{"compound": "tetragonal BaCu8Zn4", "space_group": "I4/mmm, No. 139", "method": "DFT-r2SCAN", "avg. Bader charge (Ba) [e]": 1.20, "avg. Bader charge (Cu) [e]": -0.15, "avg. Bader charge (Zn) [e]": 0.01}
{"compound": "cubic Ba2IrMnO6", "space_group": "Fm-3m, No. 225", "system": "neutral V_Ir defect, 40-atom cell", "method": "DFT (LDA)", "density of states N(E) averaged over approximately E_F ± 0.4 eV [states/eV per atom]": 0.770, "spin polarization P close to the Fermi level [%]": 41.11, "total spin moment per cell [μB]": 11.86, "largest local magnetic moment (spin contribution) [μB]": 3.195}